Crystal, Space group, Case, Method, V/N [Å³/atom]
Rb2GeW3O12, C2, -, r2SCAN, 14.6
Tl2H2I3Br, Fmm2, (001)-plane biaxial strain: -1%, LDA, 28.1
BaLaMn2O6, P4/mmm, -, r2SCAN, 11.9
HfZrAu4Cu2Zn4, C2/m, -, r2SCAN, 16.3
SrNi2BiSb, P2_1/m, -, r2SCAN, 21.6
GaHfF7, P2_1/c, -, r2SCAN, 12.1
Mg7HgCd16S24, Pm, -, r²SCANh, 24.5
ZrOTe, P6_3mc, -, rev-vdW-DF2, 19.7